Computed values

Rb2NiP2 [Cmcm], share: 13 by HSE06 with 13% exact exchange → HSE06 gap at a Fock exchange fraction of 13% 1.23 eV